First-principles data

Within r²SCAN, Sn3Pd3Mg (R-3, #148) is found to have a V_zz(Mg) of 2.56 ×10²¹ V/m², an electric field gradient asymmetry η at the magnesium nucleus of 0.00, an absolute value of eQV_zz/h at the magnesium nucleus of 12.3 MHz, a Mg NQR frequency ν_NQR (highest line) of 3.69 MHz, a V_zz(Pd) of -1.70 ×10²¹ V/m² and an electric field gradient asymmetry η at the palladium nucleus of 0.15.
CrNaRb2Br6 (Fm-3m, #225) was studied in r²SCAN+U+rVV10, where its V_zz(Br) equals 26.2 ×10²¹ V/m², its electric field gradient asymmetry η at the bromine nucleus equals 0.00, its absolute value of eQV_zz/h at the bromine nucleus equals 195 MHz and its Br NQR frequency ν_NQR (highest line) equals 97.7 MHz.
Within r²SCAN, BaCu2Ge2 (I4/mmm) is found to have a V_zz(Ba) of 0.79 ×10²¹ V/m², an electric field gradient asymmetry η at the barium nucleus of 0.00, an absolute value of eQV_zz/h at the barium nucleus of 4.49 MHz, a Ba NQR frequency ν_NQR (highest line) of 2.25 MHz, a V_zz(Cu) of 0.20 ×10²¹ V/m² and an electric field gradient asymmetry η at the copper nucleus of 0.00.
La2Ir4AgGe3 (P-4m2) was studied in r²SCAN, where its V_zz(La) equals 5.14 ×10²¹ V/m², its electric field gradient asymmetry η at the lanthanum nucleus equals 0.68, its absolute value of eQV_zz/h at the lanthanum nucleus equals 25.6 MHz, its La NQR frequency ν_NQR (highest line) equals 5.22 MHz and its electric field gradient asymmetry η at the silver nucleus equals 0.00.
Within r²SCAN, Sn2Co2La2C (C2/m, #12) is found to have a V_zz(La) of -5.17 ×10²¹ V/m², an electric field gradient asymmetry η at the lanthanum nucleus of 0.95, an absolute value of eQV_zz/h at the lanthanum nucleus of 25.8 MHz, a La NQR frequency ν_NQR (highest line) of 4.98 MHz, a V_zz(Co) of 4.45 ×10²¹ V/m² and an electric field gradient asymmetry η at the cobalt nucleus of 0.23.
Ga3InLa3 (C2/m, #12) was studied in r²SCAN, where its V_zz(In) equals -5.07 ×10²¹ V/m², its electric field gradient asymmetry η at the indium nucleus equals 0.38, its absolute value of eQV_zz/h at the indium nucleus equals 94.6 MHz and its In NQR frequency ν_NQR (highest line) equals 15.6 MHz.
LaMnInS3 (Pnma) was studied in r²SCAN, where its V_zz(La) equals 6.42 ×10²¹ V/m², its electric field gradient asymmetry η at the lanthanum nucleus equals 0.72, its absolute value of eQV_zz/h at the lanthanum nucleus equals 32.0 MHz, its La NQR frequency ν_NQR (highest line) equals 6.48 MHz, its V_zz(Mn) equals 4.82 ×10²¹ V/m² and its electric field gradient asymmetry η at the manganese nucleus equals 0.68.
Within r²SCAN, AmPaRa2O6 (Fm-3m, #225) is found to have a V_zz(Ra) of -1.17 ×10²¹ V/m², an electric field gradient asymmetry η at the radium nucleus of 0.00, a V_zz(O) of -2.10 ×10²¹ V/m², an electric field gradient asymmetry η at the oxygen nucleus of 0.08, an absolute value of eQV_zz/h at the oxygen nucleus of 1.30 MHz and an O NQR frequency ν_NQR (highest line) of 0.390 MHz.
Au2Cu4Pt (I4/mmm, #139) was studied in r²SCAN, where its V_zz(Cu) equals 2.73 ×10²¹ V/m², its electric field gradient asymmetry η at the copper nucleus equals 0.99, its absolute value of eQV_zz/h at the copper nucleus equals 14.5 MHz and its Cu NQR frequency ν_NQR (highest line) equals 8.38 MHz.
AuAgBaGeS4 (C2, #5) was studied in r²SCAN+rVV10, where its V_zz(Ge) equals -2.24 ×10²¹ V/m², its electric field gradient asymmetry η at the germanium nucleus equals 0.47, its absolute value of eQV_zz/h at the germanium nucleus equals 10.6 MHz and its Ge NQR frequency ν_NQR (highest line) equals 1.74 MHz.
Within r²SCAN+rVV10, C18H14Cl2N2Pt (C2/c, #15) is found to have a V_zz(N) of -3.24 ×10²¹ V/m², an electric field gradient asymmetry η at the nitrogen nucleus of 0.36, an absolute value of eQV_zz/h at the nitrogen nucleus of 1.60 MHz, a N NQR frequency ν_NQR (highest line) of 1.34 MHz, a V_zz(Cl) of 20.8 ×10²¹ V/m² and an electric field gradient asymmetry η at the chlorine nucleus of 0.12.
ZnAu2Sc (P4/mmm, #123) was studied in r²SCAN, where its V_zz(Sc) equals -0.49 ×10²¹ V/m², its electric field gradient asymmetry η at the scandium nucleus equals 0.00, its absolute value of eQV_zz/h at the scandium nucleus equals 2.59 MHz, its Sc NQR frequency ν_NQR (highest line) equals 0.554 MHz, its V_zz(Zn) equals -0.58 ×10²¹ V/m² and its electric field gradient asymmetry η at the zinc nucleus equals 0.00.
Bi3Sr5Br (P63/mcm, #193) was studied in r²SCAN+rVV10, where its V_zz(Bi) equals -18.5 ×10²¹ V/m², its electric field gradient asymmetry η at the bismuth nucleus equals 0.25, its absolute value of eQV_zz/h at the bismuth nucleus equals 189 MHz, its Bi NQR frequency ν_NQR (highest line) equals 31.3 MHz, its V_zz(Br) equals 1.91 ×10²¹ V/m² and its electric field gradient asymmetry η at the bromine nucleus equals 0.00.
Within r²SCAN, PtRh2MgB (P4/mmm, #123) is found to have a V_zz(Mg) of -0.10 ×10²¹ V/m², an electric field gradient asymmetry η at the magnesium nucleus of 0.00, an absolute value of eQV_zz/h at the magnesium nucleus of 0.475 MHz, a Mg NQR frequency ν_NQR (highest line) of 0.143 MHz and a V_zz(Rh) of 3.64 ×10²¹ V/m².
Within r²SCAN, In2Pd (Fddd, #70) is found to have a V_zz(Pd) of -5.49 ×10²¹ V/m², an electric field gradient asymmetry η at the palladium nucleus of 0.06, an absolute value of eQV_zz/h at the palladium nucleus of 87.6 MHz and a Pd NQR frequency ν_NQR (highest line) of 26.3 MHz.
Within r²SCAN, ZnCa3Ge5O14 (P321, #150) is found to have a V_zz(Ca) of 2.37 ×10²¹ V/m², an electric field gradient asymmetry η at the calcium nucleus of 0.39, an absolute value of eQV_zz/h at the calcium nucleus of 2.34 MHz, a Ca NQR frequency ν_NQR (highest line) of 0.494 MHz, a V_zz(Zn) of -2.50 ×10²¹ V/m² and an electric field gradient asymmetry η at the zinc nucleus of 0.00.